monoclinic F<sub>7</sub>LaPt (space group P2<sub>1</sub>/c) was studied in r2SCAN, where its mean Bader basin volume (La) equals 17.8 Å³, its mean Bader basin volume (Pt) equals 12.2 Å³ and its mean Bader basin volume (F) equals 15.1 Å³.

A N atom occupying an O lattice site in orthorhombic Cs<sub>2</sub>O<sub>9</sub>P<sub>2</sub>U (space group Pmmn) (2b lattice site, (x, y, z) = (0.25, 0.75, 0.09), growth limit where this defect forms most easily) was studied in r2SCAN with HSE06 band edges, where its formation energy with Fermi level at valence band top (charge 0) equals 2.97 eV and its formation energy with Fermi level at valence band top (charge -1) equals 5.22 eV.

Within r2SCAN, orthorhombic AgHfIn (space group Pmmn) is found to have an absorption of a small sphere in water (400 to 700 nm) of 16 μm²/μm³ and an absorption of a small sphere in water (700 to 1350 nm) of 7.0 μm²/μm³.

RbIn3I4 (space group Cmmm) was studied in AM05, where its elastic Debye temperature equals 108.0 K.

tetragonal CCoFe<sub>2</sub>Lu (space group P4/mmm) was studied in HLE17, where its net magnetic moment equals 1.13 μB per atom.

monoclinic K<sub>2</sub>NpO<sub>6</sub>Sc<sub>2</sub> (space group C2/m) was studied in r2SCAN, where its electron density of states mass equals 7.8 m_e, its effective density of conduction states at 300 K equals 5.5e+20 per cm³, its distance to the next conduction band of its spin equals 0.02 eV, its hole mass equals 19 m_e, its hole density of states mass equals 14 m_e and its effective density of valence states at 300 K equals 1.3e+21 per cm³.

tetragonal AlCuGa (space group P4/nmm) was studied in PBEsol (remark: without LO-TO splitting), where its highest zone-center phonon frequency equals 308 cm⁻¹.

C on N's site next to Zn on Al's site in wurtzite AlN (space group P63mc) was studied in PBE0 (remark: C_N–Zn_Al(+4) can rearrange into a lower defect; C_N–Zn_Al(+4) may not be converged; C_N(+4) may not be converged), where its binding energy (positive if they attract) (C_N(+4) + Zn_Al(0) → C_N–Zn_Al(+4)) equals 3.70 eV.

Within r2SCAN with HSE06 band edges, Co on Y's site in YVO4 (space group Cmcm) (in the growth that favours it most) is found to have a formation energy with Fermi level at valence band top (charge 0) of 1.22 eV, a formation energy with Fermi level at valence band top (charge -1) of 3.59 eV and a formation energy with Fermi level at valence band top (charge -2) of 8.19 eV.

GaPSeS3 (space group P1) (at 600 K) was studied in r2SCAN, where its frequency below which heat is carried in 100 nm grains (50%) equals 51 cm-1 and its frequency below which heat is carried in 100 nm grains (90%) equals 102 cm-1.

Within r2SCAN, orthorhombic AgBa<sub>3</sub>Pd (space group Cmcm) is found to have a formation energy of -0.34 eV per atom.

rhombohedral O<sub>6</sub>OsPbTl<sub>2</sub> (space group R-3) was studied in r2SCAN, where its nearest neighbours (Os–O) equals 1.86 Å, its nearest neighbours (Pb–O) equals 2.52 Å and its nearest neighbours (Tl–O) equals 2.63 Å.

trigonal barium cyanamide (space group P3<sub>1</sub>21) was studied in r2SCAN shifted to the HSE06 gap, where its refractive index at 589 nm (across c) equals 2.01 and its refractive index at 589 nm (along c) equals 1.96.

hexagonal Ag<sub>3</sub>AlGaSr (space group P6<sub>3</sub>/mmc) was studied in PBEsol, where its highest zone-centre vibration of the computed cell equals 280.2 cm⁻¹ and its energy of mixing from SrAg3Ga2 and SrAg3Al2 in the P6/mmm structure equals 3.666 meV/atom.

Within r2SCAN, orthorhombic AuCuZn<sub>3</sub> (space group Cmcm) is found to have a states at the Fermi level per eV per atom of its element (Cu 3d) of 0.065, a states at the Fermi level per eV per atom of its element (Au 5d) of 0.052 and a states at the Fermi level per eV per atom of its element (Zn 3d) of 0.005.

Within SCAN, cubic AlRh<sub>2</sub>Ta (space group Fm-3m) is found to have a formation energy of -0.82 eV per atom.

A Sn atom occupying a Bi lattice site in rhombohedral BiSbTe<sub>3</sub> (space group R3m) was studied in r2SCAN+rVV10 with HSE06 band edges, where its transition level above valence band (0/-1) equals 0.00 eV and its transition level below conduction band (0/-1) equals 0.64 eV.

Rb2KScF6 (space group I4/m) was studied in HSE06, where its computed band gap equals 8.83 eV.

Within rigid-ion Morse (force field), normal spinel magnesium aluminate (-0.8% [110] uniaxial strain) is found to have an energy relative to the unstrained cell of 0.424 meV/atom and a uniaxial stress, positive in tension of -1.822 GPa.

Within HSE06, tetragonal KNaP<sub>2</sub>Zn<sub>2</sub> (space group P4mm) is found to have a computed band gap of 1.50 eV.

Within r2SCAN, CuSCN (space group P63mc) is found to have a largest shear thickness coupling k2 of 0.2 %, a largest clamped film e31f of 0.07 C/m² and a largest harvesting figure of 0.1 GPa.

Within r2SCAN, tetragonal Ga<sub>3</sub>MgSr (space group I-4m2) is found to have a mean Bader charge (Sr) of 1.35 e, a mean Bader charge (Mg) of 1.47 e and a mean Bader charge (Ga) of -0.94 e.

Within r2SCAN+rVV10 with HSE06 band edges, interstitial H in La3CuSiSe7 (space group P63) (in the growth that favours it most) (remark: further charges may be stable) is found to have a formation energy with Fermi level at valence band top (charge +1) of 0.85 eV and a formation energy with Fermi level at valence band top (charge -1) of 2.88 eV.

Within r2SCAN+rVV10, monoclinic MgNpS<sub>4</sub>Tl<sub>2</sub> (space group P2/m) is found to have an energy above hull of 31 meV/atom, a cohesive energy of 4.25 eV/atom, a density of 6.76 g/cm³ and a formation energy with spin-orbit coupling of -1.240 eV/atom.